First-principles data

When hexagonal NbSi2 is calculated with r²SCAN, the sum of the elastic compliance constants s11 and s12 at 0 K is 2.52 1/TPa, the elastic compliance S13 at 0 K is -0.45 1/TPa and the elastic compliance S33 at 0 K is 2.37 1/TPa.
We ran r²SCAN on 211 MAX phase AlCTa2 and found that its sum of the elastic compliance constants s11 and s12 at 0 K is 2.60 1/TPa, its elastic compliance S13 at 0 K is -0.99 1/TPa and its elastic compliance S33 at 0 K is 3.66 1/TPa.
We ran r²SCAN on AlSiSr [P-6m2] and found that its sum of the elastic compliance constants s11 and s12 at 0 K is 5.82 1/TPa, its elastic compliance S13 at 0 K is -1.62 1/TPa and its elastic compliance S33 at 0 K is 14.3 1/TPa.
We ran r²SCAN on pekovite (B2O8Si2Sr) and found that its elastic compliance S11 at 0 K is 11.3 1/TPa, its elastic compliance S22 at 0 K is 6.32 1/TPa, its elastic compliance S33 at 0 K is 4.98 1/TPa, its elastic compliance S12 at 0 K is -3.80 1/TPa, its elastic compliance S13 at 0 K is -0.86 1/TPa and its elastic compliance S23 at 0 K is -1.21 1/TPa.